- AlB2P2Sb (space group No. 156): BEEF-vdW cell volume V (6 atoms) 102.5 Å³, volume per atom 17.08 Å³
- Sc3IrRh2Ga3 (space group No. 189): DFT (PBEsol) cell volume V 145.4 Å³, number of atoms in the cell 9
- ZrRuCoGe (space group No. 216): DFT (PBEsol) cell volume V (16 atoms) 229.2 Å³
- Rb2OsO2F4 (space group No. 12): DFT (PBEsol) cell volume V (Z = 2) 295.6 Å³